Crystal, Theory, Remark, Result
Cu3Au(111) on B-ended VB2(0001) (aluminium diboride structure), r2SCAN+rVV10, -, work of separation 3.02 J/m²; work of adhesion (at most twice the metal's surface energy) 3.02 J/m²; contact angle 31 degrees; spacing 1.92 Å
R3m BaTiO3(11-20) on R-3m SmSI(0001), r2SCAN+rVV10, -, work of separation 0.27 J/m²; shortest distance across 3.30 Å; interface dipole 0.16 eV
R-3m GeSb2Te4(0001) on P63/mmc Na3P(0001), r2SCAN+rVV10, -, work of separation 0.44 J/m²; shortest distance across 3.17 Å; interface dipole 1.57 eV
Mg3Sb2(0001) covered by TeO2(100), r2SCAN+rVV10, -, work of separation 1.31 J/m²; shortest distance across 1.95 Å; interface dipole -0.135 eV
"ZrOS(100) covered by KMgF3(100), coincidence cell 2", r2SCAN+rVV10, -, work of separation 1.51 J/m²; shortest distance across 2.01 Å; interface dipole -1.17 eV
R-3m RbTbS2(10-14) on Pa-3 ZnSe2(110), r2SCAN+rVV10, -, work of separation 0.62 J/m²; shortest distance across 2.24 Å; interface dipole -0.98 eV
Sb2S3(100) covered by Cu(111), r2SCAN+rVV10, this method failed a lab check: work of separation, work of separation 1.00 J/m²
NbC(100) covered by LaZn(110), r2SCAN+rVV10, -, work of separation 2.22 J/m²; shortest distance across 2.08 Å; contact potential -0.649 eV